Computed values

HSE06 + SOC run on In2TeS2 (I4_1md, no. 109), conduction electrons finished: Seebeck coefficient S at T = 300 K and doping concentration 1e+18 cm⁻³ = -318 uV/K, Seebeck coefficient S at T = 300 K and doping concentration 1e+19 cm⁻³ = -138 uV/K, Seebeck coefficient S at T = 300 K and doping concentration 1e+20 cm⁻³ = -37 uV/K
r²SCAN + SOC run on tetrarooseveltite (bismuth arsenate), valence-band holes finished: Seebeck coefficient S at T = 300 K and doping concentration 1e+18 cm⁻³ = 634 uV/K, Seebeck coefficient S at T = 300 K and doping concentration 1e+19 cm⁻³ = 437 uV/K, Seebeck coefficient S at T = 300 K and doping concentration 1e+20 cm⁻³ = 245 uV/K, Seebeck coefficient S at T = 300 K and doping concentration 1e+21 cm⁻³ = 92 uV/K
HSE06 + SOC run on BaAuTeF (P4/nmm, no. 129), valence-band holes finished: Seebeck coefficient S at T = 300 K and doping concentration 1e+18 cm⁻³ = 484 uV/K, Seebeck coefficient S at T = 300 K and doping concentration 1e+19 cm⁻³ = 287 uV/K, Seebeck coefficient S at T = 300 K and doping concentration 1e+20 cm⁻³ = 102 uV/K, Seebeck coefficient S at T = 300 K and doping concentration 1e+21 cm⁻³ = 38 uV/K
r²SCAN + SOC run on BaH2SiP4O14 (P-1, no. 2), conduction electrons finished: Seebeck coefficient S at T = 300 K and doping concentration 1e+18 cm⁻³ = -416 uV/K, Seebeck coefficient S at T = 300 K and doping concentration 1e+19 cm⁻³ = -224 uV/K, Seebeck coefficient S at T = 300 K and doping concentration 1e+20 cm⁻³ = -75 uV/K
r²SCAN + SOC run on scandium(III) telluride (Sc2Te3) (C2/m, no. 12), conduction electrons (remark: The undoped crystal's own electrons and holes change the coefficient by 10 μV/K or more up to 10²⁰ per cm³ at 300 K, up to 10²⁰ at 600 K and up to 10²⁰ at 900 K, and the second set's often at heavier doping and lower temperature too. Those values hang on the overlap, and on giving electrons and holes the same relaxation time. r2SCAN can close a real gap. HSE06 gives these bands a gap of 0.22 eV) finished: Seebeck coefficient S at T = 300 K and doping concentration 1e+18 cm⁻³ = -22 uV/K, Seebeck coefficient S at T = 300 K and doping concentration 1e+19 cm⁻³ = -51 uV/K, Seebeck coefficient S at T = 300 K and doping concentration 1e+20 cm⁻³ = -113 uV/K, Seebeck coefficient S at T = 300 K and doping concentration 1e+21 cm⁻³ = -30 uV/K
r²SCAN + SOC run on Ag3Rh(PO4)2 (C2/m, no. 12), valence-band holes finished: Seebeck coefficient S at T = 300 K and doping concentration 1e+18 cm⁻³ = 666 uV/K, Seebeck coefficient S at T = 300 K and doping concentration 1e+19 cm⁻³ = 468 uV/K, Seebeck coefficient S at T = 300 K and doping concentration 1e+20 cm⁻³ = 272 uV/K, Seebeck coefficient S at T = 300 K and doping concentration 1e+21 cm⁻³ = 109 uV/K
r²SCAN + SOC run on half-Heusler HfIrSb, valence-band holes finished: Seebeck coefficient S at T = 300 K and doping concentration 1e+18 cm⁻³ = 489 uV/K, Seebeck coefficient S at T = 300 K and doping concentration 1e+19 cm⁻³ = 294 uV/K, Seebeck coefficient S at T = 300 K and doping concentration 1e+20 cm⁻³ = 125 uV/K, Seebeck coefficient S at T = 300 K and doping concentration 1e+21 cm⁻³ = 43 uV/K
r²SCAN + SOC run on tin telluride (SnTe) (Pnma, no. 62), valence-band holes (remark: The undoped crystal's own electrons and holes change the coefficient by 10 μV/K or more up to 10¹⁸ per cm³ at 300 K, up to 10¹⁹ at 600 K and up to 10²⁰ at 900 K, and the second set's often at heavier doping and lower temperature too. Those values, of which some even have their sign reversed, hang on the gap, and on giving electrons and holes the same relaxation time. r2SCAN usually makes a gap too narrow. HSE06 gives these bands a gap of 0.37 eV) finished: Seebeck coefficient S at T = 300 K and doping concentration 1e+18 cm⁻³ = 361 uV/K, Seebeck coefficient S at T = 300 K and doping concentration 1e+19 cm⁻³ = 206 uV/K, Seebeck coefficient S at T = 300 K and doping concentration 1e+20 cm⁻³ = 69 uV/K, Seebeck coefficient S at T = 300 K and doping concentration 1e+21 cm⁻³ = 23 uV/K
r²SCAN + SOC run on copper indium sulfide (CuInS2) (R3m, no. 160), valence-band holes (remark: The undoped crystal's own electrons and holes change the coefficient by 10 μV/K or more up to 10²⁰ per cm³ at 300 K, up to 10²⁰ at 600 K and up to 10²¹ at 900 K, and the second set's often at heavier doping and lower temperature too. Those values, of which some even have their sign reversed, hang on the overlap, and on giving electrons and holes the same relaxation time. r2SCAN can close a real gap. HSE06 gives these bands a gap of 0.02 eV) finished: Seebeck coefficient S at T = 300 K and doping concentration 1e+18 cm⁻³ = -31 uV/K, Seebeck coefficient S at T = 300 K and doping concentration 1e+19 cm⁻³ = -25 uV/K, Seebeck coefficient S at T = 300 K and doping concentration 1e+20 cm⁻³ = 32 uV/K, Seebeck coefficient S at T = 300 K and doping concentration 1e+21 cm⁻³ = 55 uV/K
r²SCAN + SOC run on Ga2GeS (I-42d, no. 122), valence-band holes (remark: The undoped crystal's own electrons and holes change the coefficient by 10 μV/K or more up to 10¹⁸ per cm³ at 900 K, and the second set's often at heavier doping and lower temperature too. Those values hang on the gap, and on giving electrons and holes the same relaxation time. r2SCAN usually makes a gap too narrow. HSE06 gives these bands a gap of 1.54 eV) finished: Seebeck coefficient S at T = 300 K and doping concentration 1e+18 cm⁻³ = 582 uV/K, Seebeck coefficient S at T = 300 K and doping concentration 1e+19 cm⁻³ = 389 uV/K, Seebeck coefficient S at T = 300 K and doping concentration 1e+20 cm⁻³ = 224 uV/K, Seebeck coefficient S at T = 300 K and doping concentration 1e+21 cm⁻³ = 90 uV/K
r²SCAN + SOC run on orthorhombic magnesium tin nitride, valence-band holes finished: Seebeck coefficient S at T = 300 K and doping concentration 1e+18 cm⁻³ = 540 uV/K, Seebeck coefficient S at T = 300 K and doping concentration 1e+19 cm⁻³ = 344 uV/K, Seebeck coefficient S at T = 300 K and doping concentration 1e+20 cm⁻³ = 171 uV/K, Seebeck coefficient S at T = 300 K and doping concentration 1e+21 cm⁻³ = 90 uV/K
r²SCAN + SOC run on rhombohedral bismuth, valence-band holes (remark: The undoped crystal's own electrons and holes change the coefficient by 10 μV/K or more up to 10¹⁹ per cm³ at 300 K, up to 10²⁰ at 600 K and up to 10²⁰ at 900 K, and the second set's often at heavier doping and lower temperature too. Those values, of which some even have their sign reversed, hang on the overlap, and on giving electrons and holes the same relaxation time. r2SCAN can close a real gap. HSE06 gives these bands no gap) finished: Seebeck coefficient S at T = 300 K and doping concentration 1e+18 cm⁻³ = -74 uV/K, Seebeck coefficient S at T = 300 K and doping concentration 1e+19 cm⁻³ = -3 uV/K, Seebeck coefficient S at T = 300 K and doping concentration 1e+20 cm⁻³ = 171 uV/K, Seebeck coefficient S at T = 300 K and doping concentration 1e+21 cm⁻³ = 78 uV/K
HSE06 + SOC run on PbFCl-type lead fluoroiodide, conduction electrons finished: Seebeck coefficient S at T = 300 K and doping concentration 1e+18 cm⁻³ = -383 uV/K, Seebeck coefficient S at T = 300 K and doping concentration 1e+19 cm⁻³ = -194 uV/K, Seebeck coefficient S at T = 300 K and doping concentration 1e+20 cm⁻³ = -60 uV/K
HSE06 + SOC run on AgAl5Te8 (P-42m), electrons finished: Seebeck coefficient S at T = 300 K and doping concentration 1e+18 cm⁻³ = -493 uV/K, Seebeck coefficient S at T = 300 K and doping concentration 1e+19 cm⁻³ = -301 uV/K, Seebeck coefficient S at T = 300 K and doping concentration 1e+20 cm⁻³ = -138 uV/K, Seebeck coefficient S at T = 300 K and doping concentration 1e+21 cm⁻³ = -46 uV/K
r²SCAN + SOC run on Ag2SiTe2Se (Cmc2_1, no. 36), conduction electrons (remark: The undoped crystal's own electrons and holes change the coefficient by 10 μV/K or more up to 10¹⁸ per cm³ at 900 K, and the second set's often at heavier doping and lower temperature too. Those values hang on the gap, and on giving electrons and holes the same relaxation time. r2SCAN usually makes a gap too narrow. HSE06 gives these bands a gap of 1.03 eV) finished: Seebeck coefficient S at T = 300 K and doping concentration 1e+18 cm⁻³ = -254 uV/K, Seebeck coefficient S at T = 300 K and doping concentration 1e+19 cm⁻³ = -99 uV/K, Seebeck coefficient S at T = 300 K and doping concentration 1e+20 cm⁻³ = -73 uV/K, Seebeck coefficient S at T = 300 K and doping concentration 1e+21 cm⁻³ = -48 uV/K
HSE06 + SOC run on lithium arsenide (Li3As) (P6_3/mmc, no. 194), conduction electrons finished: Seebeck coefficient S at T = 300 K and doping concentration 1e+18 cm⁻³ = -394 uV/K, Seebeck coefficient S at T = 300 K and doping concentration 1e+19 cm⁻³ = -204 uV/K, Seebeck coefficient S at T = 300 K and doping concentration 1e+20 cm⁻³ = -64 uV/K